DFT results

We ran DFT (r2SCAN) on ZrMg$_{2}$O$_{4}$ in C2/m, No. 12 and found that its c$_{v}$ at 298 K is 0.636 J/g·K.
When CaV$_{2}$O$_{9}$P$_{2}$ in Pnma, No. 62 is calculated with r2SCAN+U, the c$_{v}$ at 298 K is 0.668 J/g·K.